First-principles data

We ran r²SCAN+rVV10 on TaCO4 (R-3, no. 148) and found that its unit-cell volume (hexagonal axes, 108 atoms) is 1599 Å³.
We ran DFT-r2SCAN on Hg9Te7 (P3m1, no. 156) and found that its unit-cell volume (Z = 1) is 553.6 Å³.
When nisbite (NiSb2) is calculated with DFT-r2SCAN, the cell volume V is 126.8 Å³ and the number of formula units Z is 2.
We ran DFT (LDA) on Ag2MoI4O14 (C2/c) and found that its cell volume is 1110 Å³ and its number of formula units Z is 4.
We ran PBEsol+U on wurtzite ZnO (P6_3mc, no. 186) and found that its cell volume V is 42.61 Å³ and its number of formula units Z is 2.
We ran RPBE on AlInN2 (P3m1) and found that its unit-cell volume is 54.09 Å³ and its number of formula units Z is 1.
We ran PET-OMAD-S (machine-learned potential) on CaWO4 (I4_1/amd, no. 141) and found that its unit-cell volume is 358.3 Å³, its number of atoms in the cell is 24 and its volume per atom is 14.93 Å³.
We ran DFT-r2SCAN on ZrTaSi (Pnma) and found that its unit cell volume (Z = 4) is 215.2 Å³.
When Ti6CuTe2 (P-62m, no. 189) is calculated with SG4, the volume of the unit cell is 154.3 Å³ and the number of atoms in the cell is 9.
When Sr3IrO5 (P2_1, no. 4) is calculated with DFT-r2SCAN, the volume of the conventional unit cell (Z = 2) is 270.5 Å³.
We ran r²SCAN+rVV10 on Na2Mg(SO3)2·2H2O (P-1, no. 2) and found that its unit cell volume is 187.2 Å³, its number of formula units Z is 1 and its volume per atom is 11.01 Å³.
When Ca2HfZrO6 (P4/mmm, no. 123) is calculated with DFT (LDA), the cell volume V is 132.9 Å³ and the number of formula units Z is 1.
When Ti2Sn (P6_3/mmc, no. 194) is calculated with PET-OMat-S (machine-learned potential), the cell volume is 110.5 Å³ and the number of atoms in the cell is 6.
We ran rVV10 on TaNbSn2Se6Te2 (P3m1, no. 156) and found that its volume of the conventional unit cell is 629.5 Å³ and its number of formula units Z is 2.
When AlZr2Au3 (P4/mmm) is calculated with DFT-HSE06, the unit cell volume is 109.8 Å³, the number of atoms in the cell is 6 and the volume per atom is 18.30 Å³.
We ran PBE+D3(BJ) on Mo4S3Se5 (P3m1, no. 156) and found that its unit cell volume is 225.3 Å³ and its number of formula units Z is 1.
We ran PBEsol+D3(BJ) on SrZnCl4 (I41/a) and found that its volume of the unit cell (24 atoms) is 572.4 Å³.
When Sc3Cu2ZnN (Fd-3m, no. 227) is calculated with DFT-r2SCAN, the unit cell volume (112 atoms) is 1651 Å³ and the volume per atom is 14.74 Å³.
We ran PBE+D3(BJ) on ZrSn3O8 (I-42m) and found that its unit-cell volume (24 atoms) is 278.7 Å³.
When GdLuO2Te (Cmce) is calculated with DFT-r2SCAN, the cell volume V (40 atoms) is 758.8 Å³.
We ran DFT-PBEsol on CsSrBiBr6 (P312, no. 149) and found that its conventional cell volume (Z = 1) is 393.2 Å³.
When Ge2Sn2TeSSe2 (Cm, no. 8) is calculated with rev-vdW-DF2, the unit cell volume is 417.1 Å³ and the number of atoms in the cell is 16.
When ScBC (P-6m2) is calculated with DFT-r2SCAN, the cell volume (Z = 1) is 26.82 Å³ and the volume per atom is 8.940 Å³.
When CaMgS2 (R-3m, no. 166) is calculated with DFT-r2SCAN, the unit cell volume (hexagonal axes, Z = 3) is 243.0 Å³ and the volume per atom is 20.25 Å³.